Calculated properties

r2SCAN+rVV10 predicts that K2TcI2Cl4 (space group C2/m) has a field gradient Vzz (K) of -0.29 ×10²¹ V/m², a field gradient's asymmetry (K) of 0.99, a quadrupole coupling size (K) of 0.416 MHz, a highest NQR line (K) of 0.240 MHz, a field gradient Vzz (Tc) of 3.74 ×10²¹ V/m² and a field gradient's asymmetry (Tc) of 0.02. r2SCAN+U predicts that K2Cu3P4O12F4 (space group P21/c, no. 14) has a field gradient Vzz (K) of 1.10 ×10²¹ V/m², a field gradient's asymmetry (K) of 0.97, a quadrupole coupling size (K) of 1.60 MHz and a highest NQR line (K) of 0.916 MHz. r2SCAN gives Mg2Rh5B3 (space group P4/mbm, no. 127) a field gradient Vzz (Mg) of 0.83 ×10²¹ V/m², a field gradient's asymmetry (Mg) of 0.98, a quadrupole coupling size (Mg) of 3.99 MHz and a highest NQR line (Mg) of 1.06 MHz. r2SCAN gives Sc6TeO12 (space group R-3) a field gradient Vzz (Sc) of -5.31 ×10²¹ V/m², a field gradient's asymmetry (Sc) of 0.40, a quadrupole coupling size (Sc) of 28.2 MHz, a highest NQR line (Sc) of 5.95 MHz, a field gradient Vzz (Te) of 2.24 ×10²¹ V/m² and a field gradient's asymmetry (Te) of 0.00.